Calculated properties

- NaPTeO5 [P-1]: r²SCAN volume of the unit cell (Z = 2) 212.3 Å³
- AcBiO2Se [Cm]: r²SCANh volume of the unit cell 213.5 Å³, number of formula units Z 2
- monoclinic Ga3InAs2Sb2 [Cm]: PET-OMat-S (machine-learned potential) volume of the unit cell 454.8 Å³, number of formula units Z 2
- rhombohedral ZnRh2Te [R-3m]: r²SCAN volume of the unit cell (hexagonal axes) 400.1 Å³, number of formula units Z 6
- rhombohedral Al4HgCaGe2 [R-3m]: r²SCAN volume of the unit cell (hexagonal axes, Z = 3) 502.8 Å³, volume per atom 20.95 Å³
- InTlBi2 [P3m1]: r²SCAN volume of the unit cell (Z = 1) 159.8 Å³
- triclinic GaAl3La4O12 [P-1]: B3LYP volume of the unit cell 228.0 Å³, number of atoms in the cell 20, volume per atom 11.40 Å³
- CoNiSi [F-43m]: r²SCAN (remark: doubtful) volume of the unit cell 152.6 Å³, number of formula units Z 4
- MgS [P4/nmm]: HSE06+D3 volume of the unit cell (4 atoms) 81.54 Å³
- SnGe4Se2Te3 [I4mm]: GGA-PBE volume of the unit cell 553.2 Å³, number of formula units Z 2, volume per atom 27.66 Å³
- monoclinic GeSn2N4 [P2_1/m]: GGA-PBE volume of the unit cell 218.5 Å³, number of formula units Z 2
- orthorhombic Zn3SeTe2 [C222_1]: GGA-PBEsol volume of the unit cell 619.9 Å³, number of formula units Z 4, volume per atom 25.83 Å³
- AlGaP2O8 [C2]: MACE-MPA-0+D3(BJ) (machine-learned potential) volume of the unit cell 342.9 Å³, number of formula units Z 2
- orthorhombic Al2Ba3Si2 [Immm]: MACE-MPA-0 (machine-learned potential) volume of the unit cell (Z = 2) 438.8 Å³
- tetragonal Al5RhLa [P4/mmm]: PET-OMAD-S (machine-learned potential) volume of the unit cell (Z = 1) 131.7 Å³
- tetragonal AlAsO4 [I-4]: GGA-PBE volume of the unit cell (Z = 2) 204.6 Å³
- MoSe2S2 [R-3]: r²SCAN volume of the unit cell (hexagonal axes) 1185 Å³, number of formula units Z 9
- trigonal V2Al8LiRbO18 [P-3m1]: r²SCAN volume of the unit cell 336.9 Å³, number of formula units Z 1
- orthorhombic Ni2CoFe [Imm2]: PET-OMat-S (machine-learned potential) volume of the unit cell (8 atoms) 88.06 Å³
- rhombohedral SrB2O4 [R-3c]: r²SCAN+rVV10 volume of the unit cell (hexagonal axes) 1526 Å³, number of formula units Z 18
- rhombohedral Nb2LiNaO6 [R3]: WC volume of the unit cell (hexagonal axes) 343.2 Å³, number of formula units Z 3
- cubic CaSiO3 perovskite [Pm-3m]: vdW-DF3-opt1 volume of the unit cell (Z = 1) 45.85 Å³
- tetragonal MgCs2GeTe4 [I-42m]: r²SCAN+rVV10 volume of the unit cell 601.4 Å³, number of formula units Z 2
- orthorhombic CuAsSe [Pbcn]: r²SCAN volume of the unit cell 1541 Å³, number of formula units Z 24